Calculated properties

Compound  Space group  Functional  Cell volume V (10 atoms) [Å³]
ThCr2Si2-type SrCo2Si2  I4/mmm  r2SCAN meta-GGA  165.3